Simulation summary

Compound & Symmetry & Case & Theory & Remark & Result \\
\hline
AuLa3N & P4/mbm, tetragonal & - & r2SCAN+rVV10 & - & interband imaginary permittivity ε″ at 0.5 eV 70; interband imaginary permittivity ε″ at 0.75 eV 39; interband imaginary permittivity ε″ at 1 eV 25; interband imaginary permittivity ε″ at 1.25 eV 22; interband imaginary permittivity ε″ at 1.5 eV 16; interband imaginary permittivity ε″ at 2 eV 12 \\
RuNiAl$_{2}$ & P4/mmm, tetragonal & - & HSE12 & - & Debye temperature from elastic constants 583.8 K \\
ZrPdCuIn & P42/mmc & - & optPBE-vdW & - & volume 17.7 Å³/atom \\
BaSnS3 & Pnma & - & r2SCAN+rVV10 & - & G 30 GPa; Young's modulus 76 GPa \\
CdMg2ZnSeTe3 & Amm2 & - & PBEsol & - & electron effective mass 0.14 m_0 \\
(100)-oriented Ti$_{3}$ZnC surface & Pm-3m, cubic & top layer TiZn, then Ti$_{2}$C and, on the other side, top layer Ti$_{2}$C, then TiZn & r²SCAN & - & mean surface excess energy per unit area 2.06 J m-2; isotropic part of the mean tensile surface stress 1.4 N/m \\
ScInGaN3 & P3m1 & - & WC & - & electron effective mass 0.36 m_0 \\
C8H8N2O4S2 & P21/c & - & r2SCAN + spin-orbit coupling & - & VB spin splitting 0.00 meV; linear-in-k valence-band spin-splitting parameter 0.00 eV Å; spin-splitting energy ΔE (CB) 0.00 meV; CB spin-splitting coefficient α 0.00 eV Å \\
ZrMo2N3 & P-6m2 & on the lattice of ZrNb2N3 & r²SCAN & doubtful & ρ$_{ab}$ (phonon-limited, 300 K) 52.27 μΩ cm; ρ$_{c}$ (phonon-limited, 300 K) 580.9 μΩ cm; EPC constant λ 0.903; electronic mean free path ℓ at 300 K 2.243 nm \\
YAlS$_{3}$ & Pnma, orthorhombic & holes & HSE06 + spin-orbit coupling & - & (S²σ/τ)_max at T = 300 K subject to abs(S) ≥ 100 μV/K 5.7 ×10¹⁰ W/(m K² s) \\
K2MnU2S6 & C2/m & - & HSE06 & - & calculated minimum direct energy gap 2.13 eV \\
CaCuScSe$_{3}$ & Cmcm, orthorhombic & - & r²SCAN & - & electron effective mass along a 0.43 m_0; m$_{e}$* along b 1.6 m_0; electron effective mass along c 1.6 m_0 \\
HfAg$_{9}$ & C2/m, monoclinic & - & r²SCAN & - & spectral extent of optical hyperbolicity 0.00 eV; mean imaginary part of the interband dielectric function from 800 to 2500 nm 41 \\
LuCl$_{3}$ & P6$_{3}$/mmc, hexagonal & - & an optimally tuned hybrid with spin-orbit coupling & - & calculated band-gap energy 6.91 eV \\
Cs$_{3}$CeEr$_{2}$S$_{6}$ & C2/m, monoclinic & - & r2SCAN+rVV10 & - & total magnetic moment without the Er 4f contribution 0.00 μB per formula unit \\
(110)-oriented Cu3Au-type VPt$_{3}$ surface & - & top layer a half layer of VPt, then 2 Pt & r²SCAN & - & γ$_{surf}$ 2.32 J m-2 \\